Calculated properties

Pb2Os5Na3 [P2/m, monoclinic]
functional: DFT (r2SCAN)
total magnetic moment per formula unit: 0.00 μB

V2ScYO8 [I-4m2, tetragonal]
functional: DFT (r2SCAN)
total magnetic moment: 0.00 μB per formula unit

PtZnS2 [P42/mmc, tetragonal]
functional: DFT (r2SCAN)
magnetic moment: 0.00 μB/formula unit

Re2K3OBr10 [I4/mmm, tetragonal]
functional: DFT-PBEsol
remark: another spin order may be lower
total magnetic moment per formula unit: 2.99 μB

Sr9O7 [P-6m2, hexagonal]
functional: r²SCAN+rVV10
total spin moment: 0.00 μB/formula unit

Li3MgV2Pd18 [I4mm]
functional: DFT (r2SCAN)
remark: another spin order may be lower
magnetic moment per formula unit: 2.16 μB

AuNaK6Se3 [P63mc, hexagonal]
functional: r²SCAN+rVV10
total magnetic moment per formula unit: 0.00 μ_B

TiCrSr2O6 [P4/mmm, tetragonal]
functional: r²SCAN+U
magnetic moment per formula unit: 0.00 μB

SrI2 [Fd-3m, cubic]
functional: r²SCAN+rVV10
total magnetic moment: 0.00 μB/formula unit

TlZnMoO5H [P212121, orthorhombic]
functional: DFT (r2SCAN)
magnetic moment per formula unit: 0.00 μB

stannite-type ZnCu2GeTe4
functional: hybrid DFT (HSE06)
total spin moment: 0.00 μB/formula unit

RuNaRbO3 [Cmcm, orthorhombic]
functional: DFT (r2SCAN)
net moment: 0.00 μB/formula unit

HfGaN [Pm, monoclinic]
functional: DFT (r2SCAN)
magnetic moment per formula unit: 0.00 μB

Ge2SbSe2 [R3m]
functional: HSE06+D3
magnetic moment: 0.00 μB/formula unit

C4S4Cl2 [P1]
functional: rev-vdW-DF2
magnetic moment: 0.00 μB per formula unit

Al4Ag2PtCo [P4mm, tetragonal]
functional: vdW-DF-cx
magnetic moment: 0.50 μB per formula unit

Fe4AlGeO8 [F-43m]
functional: DFT (r2SCAN)
remark: another spin order may be lower
net magnetic moment: 17.00 μB per formula unit

PtCo2Fe [P4mm, tetragonal]
functional: PBEsol+SOC
remark: another spin order may be lower
magnetic moment per formula unit: 6.30 μB

chalcopyrite-type LiPN2
functional: r²SCAN+rVV10
total spin moment: 0.00 μB per formula unit

HfSi2N4 [P-3m1, trigonal]
functional: r²SCAN+rVV10
total magnetic moment: 0.00 μB per formula unit

MnCuK2F6 [P4/mmm, tetragonal]
functional: r²SCAN+U
magnetic moment per formula unit: 4.0 μB

Zr3InN [Pm-3m]
functional: DFT-PBEsol
total magnetic moment: 0.00 μB per formula unit

GaRh3 [Fm-3m, cubic]
functional: r²SCAN+SOC
remark: another spin order may be lower
magnetic moment per formula unit: 2.14 μB

Mn5As2Te2 [P-3m1, trigonal]
functional: r²SCAN+rVV10
net magnetic moment: 0.00 μB per formula unit

CoZnSe2 [P-4m2, tetragonal]
functional: DFT (r2SCAN)
total magnetic moment per formula unit: 0.00 μB

Cr3Cu3Te8 [R-3m, rhombohedral]
functional: DFT (r2SCAN)
net magnetic moment: 0.00 μB/formula unit

LaSrO2Br [Cmcm, orthorhombic]
functional: DFT (r2SCAN)
total spin moment: 0.00 μB/formula unit

ZnNa2Ge3 [Cm, monoclinic]
functional: DFT (r2SCAN)
total spin moment: 0.00 μB per formula unit

MgZn2-type Na2K
functional: DFT (r2SCAN)
total magnetic moment per formula unit: 0.00 μ_B

antiperovskite GaMn3C [Pm-3m, cubic]
functional: DFT-PBE
remark: other calculations of this phase find no net moment
total spin moment: 4.07 μB per formula unit

MnTiBr6 [R-3]
functional: PBEsol+SOC
remark: another spin order may be lower
magnetic moment per formula unit: 5.00 μB

corundum-type Ti2O3 [R-3c, rhombohedral]
functional: r²SCAN+rVV10
net moment: 0.00 μB/formula unit